At the DFT-r2SCAN level, hexagonal AlAuHf (#189) shows a Drude plasma frequency of 1.26 eV, an rms Fermi velocity ⟨v_F²⟩^(1/2) of 2.04 ×10⁵ m/s, a product of electrical resistivity ρ and carrier mean free path λ of 72.4 ×10⁻¹⁶ Ω m², a smallest principal plasma frequency of 1.14 eV, a largest principal plasma frequency of 1.47 eV and a ρ × λ (best axis) of 60.5 ×10⁻¹⁶ Ω m².

According to r²SCAN+rVV10 with HSE06 band edges, substitutional Dy on the Sb site (Dy_Sb) in monoclinic antimony tritelluride (#12) (Wyckoff position 4i (0.24, 0, 0.68), at the chemical potential limit that most favours the defect) has a defect formation energy at mid-gap of 0.20 eV.

At the DFT-PBEsol level, orthorhombic Nd2Ni7P4 (#31) shows a plasma frequency ω_p of 2.0 eV, a ⟨v_F²⟩^(1/2) of 0.18 ×10⁶ m/s, a Fermi-level density of states g(E_F) summed over spin of 0.60 per eV per atom, an electron-phonon coupling strength of 0.32, a transport electron-phonon coupling constant of 0.32 and an energy below which phonons contribute 50% of the transport coupling constant λ_tr of 19 meV.

According to LAK, Te substituting for P in NiAs-type AlP (P63/mmc) (1 in 18) (remark: doubtful: it includes the strain energy of another functional's geometry) has an energy of substitution of 0.91 eV.

According to DFT-r2SCAN, triclinic AuF5Zn (#2) (at 300 kelvin) has a median velocity of phonons carrying heat along the best-conducting direction of 1.8 km s⁻¹ and a median phonon scattering time for heat-carrying modes in the direction of best heat conduction of 5.3 ps.

According to DFT-r2SCAN, hexagonal Co2Ga3Hf3Ir (#189) has a Ga 4s PDOS per atom integrated over occupied states of 1.1, a centre of gravity of the occupied Ga 4s states with respect to the Fermi energy of -7.22 eV, a Ga 4p PDOS per atom integrated over occupied states of 2.4 and a centre of gravity of the occupied Ga 4p states with respect to the Fermi energy of -3.23 eV.

At the DFT-r2SCAN level, the tetragonal B2V3(1 0 0) surface (#127) (top layer V, then B) shows a direction-averaged surface stress (tensile positive) of 1.9 N/m.

According to DFT-r2SCAN, monoclinic FeSi2Tb2 (#12) (remark: metallic, and in good metals electrons carry most of the heat) has a bulk-to-shear modulus ratio of 1.43, a longitudinal wave speed c_L of 4.95 km s⁻¹, a transverse speed of sound of 2.98 km s⁻¹, an average sound velocity of 3.29 km s⁻¹, a Debye temperature (Θ_D) of 364 K and a minimum lattice thermal conductivity κ_min of 0.84 W/m·K.

According to DFT-r2SCAN, ZrNi2P2 (I4/mmm) has a Fermi-level DOS projected onto Zr 4d orbitals (per eV per Zr atom) of 0.55, a Fermi-level DOS projected onto Ni 3d orbitals (per eV per Ni atom) of 0.24 and a Fermi-level DOS projected onto P 3p orbitals (per eV per P atom) of 0.13.

At the r²SCAN+SOC level, free carriers (electrons) in triclinic Mg4N4Ti (#2) shows a 600 K Seebeck coefficient when doped to 1e+18 carriers per cubic centimeter of -500 μV K⁻¹, a 600 K Seebeck coefficient when doped to 1e+19 carriers per cubic centimeter of -304 μV K⁻¹ and a 600 K Seebeck coefficient when doped to 1e+20 carriers per cubic centimeter of -130 μV K⁻¹.

At the r²SCAN+rVV10 level, Rb3Sm2AcTe6 (C2/m) shows a conduction-band effective mass of 0.51 mₑ.

At the PET-OMat-S (machine-learned potential) level, cubic AuGaZr (#216) shows a compression modulus of 120 GPa.

According to DFT-PBEsol, tetragonal Mg3Rh4V (#123) has an E_form of -0.47 eV per atom.

According to r²SCAN+rVV10, CsPmIn2Br6 (R3) (remark: 4f levels left out) has an energy above the convex hull of 76 meV/atom and a ρ_calc of 4.25 g/cm^3.

At the DFT-r2SCAN level, Rh3Nb on amorphous Al2O3 (remark: a learned potential made the glass) shows a work function of the separated electrode of 4.360 eV and an unrelaxed work of adhesion of 1.794 J/m2.

At the DFT-r2SCAN level, the cubic AlRhRuZr(1 0 0) surface (#216) (top layer half a layer of RuRh, then ZrAl) shows a surface energy γ of 2.51 J/m2.

At the DFT-HSE06 level, cubic IKO6Ra2 (#225) shows a computed minimum direct energy gap of 4.69 eV, a computed E_gap with SO coupling of 4.69 eV and a computed smallest direct gap including spin–orbit coupling (SOC) of 4.69 eV.

At the DFT-r2SCAN level, orthorhombic HfNb3Ru4 (#47) shows a Drude plasma frequency of 4.65 eV, an rms Fermi velocity ⟨v_F²⟩^(1/2) of 3.70 ×10⁵ m/s, a product of electrical resistivity ρ and carrier mean free path λ of 9.49 ×10⁻¹⁶ Ω m², a smallest principal plasma frequency of 3.37 eV, a largest principal plasma frequency of 5.23 eV and a ρ × λ (best axis) of 7.51 ×10⁻¹⁶ Ω m².

According to DFT-r2SCAN, Y2Rh2In (C2/c) has an Y 4d PDOS per atom integrated over occupied states of 1.9, a centre of gravity of the occupied Y 4d states with respect to the Fermi energy of -2.32 eV, a Rh 4d PDOS per atom integrated over occupied states of 8.4, a centre of gravity of the occupied Rh 4d states with respect to the Fermi energy of -2.40 eV, an In 5s PDOS per atom integrated over occupied states of 1.2 and a centre of gravity of the occupied In 5s states with respect to the Fermi energy of -6.25 eV.

According to MACE-MPA-0+D3(BJ) (machine-learned potential), ε-indium monoselenide (#187) has a lowest ω_opt(Γ) (< 0 if imaginary) of 17.01 1/cm.

According to DFT-r2SCAN, orthorhombic Cu4Lu3Si4 (#71) has a cell volume per atom of 15.8 Å3/atom.

At the DFT-r2SCAN level, monoclinic Ba5La (#8) shows a μ_0M_s of 0.027 T and a spin polarisation P(E_F) of 43 %.

According to r²SCAN+rVV10, triclinic C10H16CdN2O4S4 (#2) has an E_form of -0.29 eV per atom.

According to DFT-r2SCAN, tetragonal Au5Ga3 (#123) has a computed energy band gap of 0.00 eV.

At the mBJ level, orthorhombic O4Pb3Zn (#38) shows a conduction-band effective mass of 0.54 mₑ.

According to r²SCAN+SOC, hexagonal RbTe2Y (#194) has an intrinsic σ/τ along the a axis at 900 K of 0.0022 ×10¹⁸ per Ω m s.

According to DFT (LDA), the tetragonal Cu3Ni(1 1 0) surface (#123) (8.8 Å slab) has a density of states N(E) averaged over approximately E_F ± 0.2 eV of 0.704 states/eV per atom.

At the PET-OMat-S (machine-learned potential) level, MoCoRh5Pb (Pmmm) (on the lattice of MoCoRh5Ga) shows a lowest ω_opt(Γ) (< 0 if imaginary) of 113.9 1/cm.

According to r²SCAN+SOC, p-type transport in orthorhombic BaS5Sn2 (#56) has a 600 K Seebeck coefficient when doped to 1e+18 carriers per cubic centimeter of 757 μV K⁻¹, a 600 K Seebeck coefficient when doped to 1e+19 carriers per cubic centimeter of 559 μV K⁻¹, a 600 K Seebeck coefficient when doped to 1e+20 carriers per cubic centimeter of 361 μV K⁻¹ and a 600 K Seebeck coefficient when doped to 1e+21 carriers per cubic centimeter of 165 μV K⁻¹.

According to HSE06+SOC, free carriers (electrons) in trigonal S4Se2W3 (#156) has a 300 K Seebeck coefficient when doped to 1e+18 carriers per cubic centimeter of -516 μV K⁻¹, a 300 K Seebeck coefficient when doped to 1e+19 carriers per cubic centimeter of -318 μV K⁻¹, a 300 K Seebeck coefficient when doped to 1e+20 carriers per cubic centimeter of -127 μV K⁻¹ and a 300 K Seebeck coefficient when doped to 1e+21 carriers per cubic centimeter of -43 μV K⁻¹.

At the r²SCAN with HSE06 band edges level, Mg on La's site in La4Si2O7Se3 (I41/amd) (site 16h at 0 0.01 0.33, in the growth that favours it most) shows a formation energy in the +1 charge state with the Fermi level at the valence band maximum of 1.45 eV, a formation energy in the 0 charge state with the Fermi level at the valence band maximum of 1.76 eV and a formation energy in the -1 charge state with the Fermi level at the valence band maximum of 2.53 eV.

According to SevenNet-0 (machine-learned potential), tetragonal CdCuOS (#129) ((100) biaxial strain, ε = +1.5%) has a lowest ω_opt(Γ) (< 0 if imaginary) of 35.69 1/cm.